Formula; Symmetry; Theory; Remark; Result
Sr2NbTiO6; I4/m; DFT-PBE; -; conventional cell volume (20 atoms) 258.4 Å³
LiGaS2; I-42d; PET-OMat-S+D3(BJ) (machine-learned potential); -; conventional cell volume (Z = 4) 311.7 Å³
NaAgGa2O4; Pc; hybrid DFT (HSE06); -; "conventional cell volume 216.6 Å³; number of formula units Z 2"
SnSi2Ge3; Imm2; DFT-PBE; -; conventional cell volume (Z = 2) 292.7 Å³
C2Cl4N3P; Cmcm; PET-OMat-S+D3(BJ) (machine-learned potential); -; "conventional cell volume 781.4 Å³; number of formula units Z 4; volume per atom 19.53 Å³"
CdZrN2; I41/amd; PET-OMat-S (machine-learned potential); -; conventional cell volume (Z = 4) 210.5 Å³
CdCr2Se4 spinel; -; hybrid DFT (HSE06); -; "conventional cell volume 1263 Å³; number of formula units Z 8"
Ga2Al2N3P; Cmm2; hybrid DFT (HSE06); -; "conventional cell volume (Z = 2) 207.2 Å³; volume per atom 12.95 Å³"
2H-SnS2; -; PBE+D3(BJ); -; "conventional cell volume (Z = 1) 67.70 Å³; volume per atom 22.57 Å³"
CsZr3F13; R-3m; r2SCAN+rVV10; -; "conventional cell volume (hexagonal axes) 1499 Å³; number of formula units Z 6"
Sn2CdHgS4; P2/m; DFT (r2SCAN); -; "conventional cell volume 208.5 Å³; number of formula units Z 1"
Be2MoO4; Pnma; DFT (r2SCAN); -; "conventional cell volume 274.7 Å³; number of formula units Z 4"
RuPd7Pt; Imm2; DFT-PBEsol; doubtful: the cells may be in different spin or electronic states, so their differences needn't come from the stated change; "conventional cell volume 260.8 Å³; number of atoms in the cell 18; volume per atom 14.49 Å³"
Bi2TaNb3Ge4Sb2; I4mm; DFT-PBEsol; -; "conventional cell volume 462.1 Å³; number of formula units Z 2; volume per atom 19.25 Å³"
Nb2O3; R-3; PET-OMat-S (machine-learned potential); -; "conventional cell volume (hexagonal axes) 847.5 Å³; number of formula units Z 12"
In2Sc5TiAg4; I4/mmm; DFT (r2SCAN); -; conventional cell volume (24 atoms) 489.1 Å³
Ca2PtCuP2; P-6m2; r2SCAN+rVV10; -; "conventional cell volume 114.2 Å³; number of formula units Z 1; volume per atom 19.03 Å³"
K2Ru(NO)(NO2)2Cl3; P21/m; DFT (r2SCAN); -; "conventional cell volume 531.7 Å³; number of atoms in the cell 28"
RbAgC2; P42/mmc; PET-OMAD-S (machine-learned potential); -; conventional cell volume (Z = 2) 213.0 Å³
SrFeON; I212121; DFT (r2SCAN); -; conventional cell volume (Z = 4) 234.7 Å³
Sm2PdGa3; Cm; DFT (r2SCAN); -; conventional cell volume (Z = 2) 248.8 Å³
TlAg2InS4; I-4; r2SCANh; -; conventional cell volume (16 atoms) 401.3 Å³
Nb15W; Cmmm; DFT (r2SCAN); -; "conventional cell volume 571.5 Å³; number of formula units Z 2"
SnSi5C6; Cm; DFT (r2SCAN); -; "conventional cell volume 268.8 Å³; number of formula units Z 2; volume per atom 11.20 Å³"